r2SCAN+SOC run on K3ScCr2S6 in C2/m finished: spin magnetisation = 0.27 T
DFT (r2SCAN) run on Zr5Ir3 in P63/mcm finished: phonon energy below which half of the resistivity at 77 K lies = 11 meV
DFT (r2SCAN) run on CoSbP in P21/c finished: shear modulus = 103 GPa, Young's modulus = 248 GPa, Poisson ratio = 0.20, density = 7.20 g/cm³, hydrostatic bulk modulus = 135 GPa, universal anisotropy index = 0.53
DFT-PBEsol run on Ti5MoSn2 in P-4m2 finished: volume = 17 Å³/atom